Simulation summary

We ran HSE06 on TaCoSi (No. 62) and found that its calculated energy gap including spin-orbit interaction is 0.00 eV.

We ran r2SCAN+U on NiPtO4 (No. 65) (remark: the magnetic order is undecided) and found that its largest site-resolved magnetic moment is 1.49 Bohr magnetons, its saturation magnetization is 0.00 T, its abs((N_↑ − N_↓)/(N_↑ + N_↓)) at EF is 0.00 % and its energy of the lowest non-ferromagnetic order relative to the ferromagnetic state is -2 meV per magnetic atom.